[GGA-PBEsol] CsK2Ag3Sb2 (R-3m), on the lattice of RbK2Ag3Sb2: lowest zone-center optical phonon frequency (negative if imaginary) = 51.52 cm⁻¹
[r²SCAN] rhombohedral tricalcium silicate (R3m): splitting of the top two valence bands = 0.53 eV
[MS0] nickel monoxide (R3̄m), -1.5% [112̄0] uniaxial strain: maximum local spin moment = 1.598 Bohr magnetons [measured: unstrained NiO (rhombohedral, R-3m): ordered moment 2 μB (for Ni, neutron diffraction)]
[GGA-PBEsol] Ba₂Ca₂SbBiS (I4mm), (1 0 0) surface plane, 13.0 Å thin film: E_surf = 0.65 J m-2